Simulation summary

Compound & Symmetry & System & Theory & Remark & Result \\
\hline
calcium platinum germanide (Ca$_{2}$PtGe) & P2$_{1}$/m & - & r²SCAN & - & mean Bader charge (Ca) 1.38 e; mean Bader charge (Pt) -1.72 e; mean Bader charge (Ge) -1.04 e \\
Tc-Be-Al compound TcBe$_{8}$Al$_{3}$ & P3m1 & - & r²SCAN & - & plasma frequency 3.13 eV; rms Fermi velocity 4.14 ×10⁵ m/s; resistivity times mean free path 22.9 ×10⁻¹⁶ Ω m²; lowest plasma frequency 1.82 eV; highest plasma frequency 3.61 eV; resistivity times mean free path along best axis 17.9 ×10⁻¹⁶ Ω m² \\
tetragonal double perovskite Sr$_{2}$GaSbO$_{6}$ & - & N$_{O}$, site 4e at 0 0 0.25 & r2SCAN with HSE06 band edges & - & transition level above valence band (+1/0) 1.35 eV; transition level below conduction band (+1/0) 1.88 eV; transition level above valence band (0/-1) 2.24 eV; transition level below conduction band (0/-1) 0.99 eV \\
KBi2Cl8 & Cmmm & - & r2SCAN+rVV10 & - & field gradient Vzz (K) 0.93 ×10²¹ V/m²; field gradient's asymmetry (K) 0.92; quadrupole coupling size (K) 1.36 MHz; highest NQR line (K) 0.770 MHz; field gradient Vzz (Bi) 6.28 ×10²¹ V/m²; field gradient's asymmetry (Bi) 0.10 \\
Ge$_{3}$Si$_{2}$O(PO$_{4}$)$_{6}$ & P$\bar{3}$1c & - & HSE06 & - & theoretical band gap 6.62 eV \\
cesium lanthanum yttrium selenide (Cs$_{3}$La$_{2}$YSe$_{6}$) & C2/m & - & r2SCAN+rVV10 & - & energy above hull 6 meV/atom; cohesive energy 4.69 eV/atom; density 4.97 g/cm³ \\
NbMoSeTe$_{3}$ & P3m1 & vanadium substitutional on Nb, 1 in 4 & r2SCAN+rVV10 & doubtful & density of states within about 0.4 eV of the Fermi level 0.290 states/eV per atom; net spin moment of the cell 3.448 μB; largest spin moment on one atom 1.646 μB \\
(H$_{3}$O)PbFe$_{5}$(HSO$_{4}$)$_{6}$(SO$_{4}$)$_{6}$ & P1 & - & r2SCAN+U+rVV10 & the magnetic order is undecided & largest atomic moment 4.06 μB; magnetisation 0.06 T; lead of parallel spins over the best other order -4 meV per magnetic atom \\
Tl2Tm2PaSe6 & C2/m & - & r2SCAN+rVV10 & - & distance to the next valence band of its spin 1.16 eV; distance to the valence top of the other spin 1.08 eV \\
Rh-Pt-Pd compound RhPt$_{3}$Pd$_{2}$ & P4/mmm & - & r2SCAN-L & - & volume 15.2 Å³/atom \\
zinc beryllium sulfide (Zn$_{4}$BeS$_{5}$) & I$\bar{4}$m2 & - & r²SCAN & - & energy of formation -1.01 eV/atom \\
Ca-Ta-Ru compound CaTaRu$_{2}$ & P4/mmm & - & r²SCAN & - & mean Bader basin volume (Ca) 12.5 Å³; mean Bader basin volume (Ta) 13.3 Å³; mean Bader basin volume (Ru) 22.1 Å³ \\